## orthorhombic WMoS4 [Pmm2]
r2SCAN+D4 results
cell volume V (6 atoms): 119.2 Å³

## trigonal MgSb2O6 [P-31m]
r2SCAN+U results
cell volume V (9 atoms): 105.0 Å³

## tetragonal BaLaRu2Ge2 [P4mm]
r²SCAN results
cell volume V: 149.2 Å³
number of atoms in the cell: 6

## tetragonal Au2HgSiSe4 [I-42m]
r²SCAN results
cell volume V (Z = 2): 408.0 Å³

## orthorhombic Zr3SeS [Cmcm]
GGA-PBEsol results
cell volume V (20 atoms): 396.1 Å³
volume per atom: 19.80 Å³

## triclinic TlTaBr5Cl3 [P1]
r2SCAN+rVV10 results
cell volume V: 295.9 Å³
number of formula units Z: 1

## monoclinic InAl3P2Sb2 [Cm]
r²SCAN results
cell volume V: 416.9 Å³
number of atoms in the cell: 16

## LiNbO3-type MgTiO3 [R3c]
PBEsol+U results
cell volume V (hexagonal axes): 306.0 Å³
number of atoms in the cell: 30